Computed values

compound, symmetry, system, method, remark, result
V4Zr2Si3C3, "C2/c, no. 15", -, r2SCAN, -, ε1 at 633 nm 0.44; imaginary permittivity ε″ at 633 nm 18
Sc4FePd3, P4/mmm, -, r2SCAN, -, net spin moment 0.2 Bohr magnetons per atom
K4Cd4As2BiSb, I4mm, -2.4% biaxial strain in the (110) plane, HLE16, -, theoretical smallest direct gap 0.665 eV
Mo3La2O12, "C2/c, no. 15", "(110) facet, O termination above a half layer of O, MoO, a half layer of O and O, from the bulk band edges", r2SCAN, -, surface IP 8.4 eV
SnMg3N, "Pm-3m, no. 221", -, r2SCAN, -, electronic density of states at the Fermi level N(EF) 0.58 per eV per atom
ZnMgTe2, "Cm, no. 8", -, r²SCAN+rVV10, -, theoretical nonpolar reference bandgap 1.57 eV
RuRb2Br6, "Fm-3m, no. 225", -, r²SCAN+rVV10 shifted to the HSE06 gap, -, "linear absorption coefficient (direct transitions, 589 nm) 0.41 per μm; η_max of an ideal 0.5 μm thick solar cell (direct transitions only) 21.6 %"
MoRbTeO6, "P312, no. 149", -, r2SCAN, -, formation enthalpy -1.7 eV per atom
hexagonal AuSn(0001) contact on fergusonite GdNbO4(010), -, -, r²SCAN+rVV10 with HSE06 band edges, this method failed a lab check: a barrier's change between two metals on one substrate; 4f levels left out, n-type Schottky barrier height 1.07 eV; p-type Schottky barrier height 4.12 eV
SeO3, "R-3c, no. 167", -, PET-MAD-S 1.6 (machine-learned potential), -, incompressibility 148 GPa
TlKGeSe2S, "C2/m, no. 12", -, r²SCAN+rVV10, -, E_hull 0.0 meV/atom; atomisation energy per atom 3.40 eV per atom; theoretical density 4.84 g/cm³; spin-orbit-corrected formation energy per atom -0.737 eV per atom
Sn2In3RhSc3, "P-62m, no. 189", 119Sn Mössbauer spectroscopy, r2SCAN, -, Sn isomer shift δ (vs. CaSnO3 or SnO2) 1.75 mm/s; quadrupole splitting (QS) at the Sn site 0.93 mm/s; principal component of the electric field gradient at the tin site -11.3 ×10²¹ V/m²; quadrupole asymmetry parameter for tin 0.00
IrRhScSi2, "I-4m2, no. 119", -, PBEsol + SOC, -, plasma energy ħω_p along a 3.8 eV; plasma energy along the c axis 5.3 eV
Ni4La2SbP3, "P-4m2, no. 115", -, r2SCAN, -, "antimony 5s band centre (filled states only, Fermi level at zero) -10.15 eV; antimony 5p occupation number per atom 3.3; antimony 5p band centre (filled states only, Fermi level at zero) -4.36 eV; phosphorus 3p occupation number per atom 3.7; phosphorus 3p band centre (filled states only, Fermi level at zero) -4.17 eV"
PtIn6, P4/mmm, -, HSE06, doubtful, average DOS within approximately ±0.2 eV of the Fermi level 0.411 states/eV per atom
Pt2TaMg, "Pmm2, no. 25", -, r2SCAN, -, electronic density of states at the Fermi level N(EF) 0.55 per eV per atom
RhNi2Fe, "I4/mmm, no. 139", -, r2SCAN, -, color coordinate L* 85; CIE 1976 a* coordinate 1; CIELAB yellow-blue coordinate b* -1; metric chroma C*ab 1
Li5NAt2, "Immm, no. 71", -, r2SCAN, -, C44 9.9 GPa; C55 6.4 GPa; C66 20.9 GPa
Sr2CeThN4, P2/m, -, r²SCAN shifted to the HSE06 gap, -, "n(589 nm, E ⊥ ab) 2.89; RI at 589 nm (along a) 3.33; n (E ∥ b, λ = 589 nm) 3.39"
PbCoIrO6, "P-31m, no. 162", -, r2SCAN, doubtful: the cell may not be fully relaxed, theoretical density 8.904 g/cm³; average nearest-neighbor distance ⟨dNN⟩ 1.950 angstrom; cell parameter a 5.033 angstrom; lattice constant c 9.424 angstrom
SnBeP2, "I-42d, no. 122", -, r2SCAN, -, formation enthalpy -0.3 eV per atom
VCr2S4, "C2/m, no. 12", -, r2SCAN, -, net spin moment 0.0 Bohr magnetons per atom
A15 W3Si, -, -, "Eliashberg theory (on r²SCAN's linear response, with PBEsol's spin-orbit correction)", -, "λ⟨ω²⟩ 203 meV²; logarithmic average phonon frequency ω_log in r2SCAN, including any spin-orbit correction 18.1 meV"
ZnBaOTe, "P63mc, no. 186", electron transport, HSE06 + SOC, -, thermoelectric power (TEP) at room temperature with doping of 1e+18 per cubic centimetre -316 uV/K; thermoelectric power (TEP) at room temperature with doping of 1e+19 per cubic centimetre -143 uV/K; thermoelectric power (TEP) at room temperature with doping of 1e+20 per cubic centimetre -99 uV/K; thermoelectric power (TEP) at room temperature with doping of 1e+21 per cubic centimetre -34 uV/K